{"compound": "MoAs", "space_group": "Cmcm, No. 63", "system": "fixed NbAs cell", "method": "GGA-PBEsol", "calculated band gap [eV]": 0.00}
{"compound": "Sc6GeTe3Se2", "space_group": "C2/m, No. 12", "method": "HISS", "calculated band gap [eV]": 0.00}
{"compound": "Na6OTe2", "space_group": "P-3m1", "method": "DSH", "calculated band gap [eV]": 2.98}
{"compound": "NaBaAgHfS4", "space_group": "P-421m", "method": "DSH", "calculated band gap [eV]": 3.48}
{"compound": "Sc2CoRu2Ir", "space_group": "C2/m, No. 12", "method": "HSE", "calculated band gap [eV]": 0.00}
{"compound": "Ta2Se5", "space_group": "C2/m, No. 12", "method": "GGA-PBEsol", "calculated band gap [eV]": 0.00}
{"compound": "RbInSe2", "space_group": "I4/mcm, No. 140", "method": "r2SCAN+rVV10", "calculated band gap [eV]": 2.26}